{"compound": "In6Ga7", "space_group": "R-3m", "method": "DFT-r2SCAN", "cell volume V (hexagonal axes) [Å³]": 857.2, "number of formula units Z": 3}
{"compound": "Cu2F18Li4Mn3", "space_group": "C2", "method": "PBE+U", "cell volume V (Z = 2) [Å³]": 631.8, "volume per atom [Å³]": 11.70}
{"compound": "KBeAs", "space_group": "P-6m2", "method": "DFT-r2SCAN", "cell volume V [Å³]": 67.95, "number of atoms in the cell": 3}
{"compound": "AlGa4InSb6", "space_group": "P3m1", "method": "r²SCAN+D3(BJ)+SOC", "cell volume V (12 atoms) [Å³]": 354.2}
{"compound": "YThGa4", "space_group": "P6/mmm", "method": "DFT-r2SCAN", "cell volume V [Å³]": 128.8, "number of atoms in the cell": 6}
{"compound": "iron orthotitanate (Fe2TiO4)", "space_group": "C2/m", "method": "DFT-HSE06", "cell volume V (Z = 4) [Å³]": 308.6, "volume per atom [Å³]": 11.02}
{"compound": "Ag5Cd5Li2", "space_group": "C2/m", "method": "r²SCAN+rVV10", "cell volume V [Å³]": 427.2, "number of atoms in the cell": 24}
{"compound": "CrIr6Mo2Zn3", "space_group": "Cmmm", "method": "DFT-PBEsol", "cell volume V (24 atoms) [Å³]": 330.3}